DFT results

Compound & Symmetry & Method & Remark & Net magnetic moment [μB per formula unit] \\
\hline
strontium cadmium arsenide (SrCd$_2$As$_2$) & I4/mmm & r²SCAN & - & 0.00 \\
sodium beryllium aluminum oxide (NaBe$_2$AlO$_4$) & P$\bar{3}$m1 & r²SCAN & - & 0.00 \\
intermetallic DyGa & Cmcm & r²SCAN & 4f moments left out & 0.2 \\
Sc$_3$Hf$_2$B$_4$N$_3$ & P6$_3$/mmc & r²SCAN & - & 0.00 \\
lithium iron hydride (Li$_3$FeH$_7$) & P1 & r²SCAN & - & 0.00 \\
YbOSe & P4/nmm & r²SCAN & - & 0.67 \\
Ti$_2$Te$_3$S & P$\bar{3}$m1 & r²SCAN+rVV10 & - & 0.00 \\
Zr$_6$CN$_3$ & R3 & r²SCAN & - & 0.00 \\
lithium manganese iodide (Li$_2$MnI$_4$) & I$\bar{4}$2m & r²SCAN+U & the magnetic order is undecided & 5.00 \\
intermetallic SrCu$_3$Al$_5$ & Pnma & r²SCAN & - & 0.00 \\
Ti4AlGeSi6 & P-1 & r²SCAN & - & 0.00 \\
strontium bismuth oxide (Sr$_4$Bi$_2$O) & I4/mmm & r²SCAN & - & 0.00 \\
intermetallic MgScCoNi$_3$ & R3m & r²SCAN & another spin order may be lower & 2.30 \\
Na$_2$Cr(CO$_3$)(PO$_4$) & P2$_1$/m & r²SCAN+U & - & 0.00 \\
Li7Pb2 & P-3m1 & r²SCAN & - & 0.00 \\
Mg$_3$AsN & P6$_3$/mmc & r²SCAN & - & 0.00 \\
intermetallic Mn$_4$GaAl$_5$ & C2/m & r²SCAN & - & 11.49 \\
intermetallic Co$_4$Zn$_5$ & I4/mmm & r²SCAN & - & 6.40 \\
intermetallic Th$_2$Hg & I4/mcm & r²SCAN & - & 0.00 \\
MnAsSe$_2$S$_2$ & P$\bar{1}$ & HSE12s & another spin order may be lower & 2.56 \\
intermetallic Fe$_8$Al & I4/mmm & OFR2 & - & 16.64 \\
intermetallic NiFe & Pm$\bar{3}$m & optB88-vdW & - & 3.33 \\
intermetallic Co$_2$PdNi$_2$ & C2/m & HSE & another spin order may be lower & 6.21 \\
Sr$_4$SiAs$_4$ & P$\bar{4}$3n & r²SCAN+rVV10 & - & 0.00 \\
Li$_2$IrF$_6$ (lithium hexafluoroiridate(IV)) & P$\bar{3}$1m & r²SCAN & - & 0.00 \\
K2CaMnV2O8 & P-3m1 & GGA-PBEsol & another spin order may be lower & 5.00 \\
intermetallic CaGdPt$_2$ & P4/mmm & r²SCAN & the magnetic order is undecided & 0.00 \\
Ca$_2$Cu$_2$CoO$_2$S$_2$ & I4/mmm & r²SCAN & another spin order may be lower & 1.46 \\
CoTa2O6 & P42/mnm & LDA & - & 3.00 \\
CsAl$_3$Sb$_2$Te$_2$ & I$\bar{4}$m2 & HSE06+D3 & - & 0.00 \\
intermetallic Zr$_2$Ga & I4/mcm & r²SCAN0 & - & 0.00 \\
ilmenite-type SnMnO$_3$ & - & PBE+U & not the ground state & 5.0 \\